formula; space group; case; functional; result
MoReS4; C2/m; sheet, 2 layers; PBE+D3(BJ); cleavage energy 0.60 J/m²
BiNiTe; P213; -; r2SCAN; net moment 0.00 μB per atom
NaGeAsO5; C2/c; -; r2SCAN; "density 4.80 g/cm³; energy above competing phases 58 meV/atom; cohesive energy 4.41 eV/atom"
rhombohedral GeTe; -; -; LDA; lowest optical phonon at the zone centre (negative if imaginary) 73.72 cm⁻¹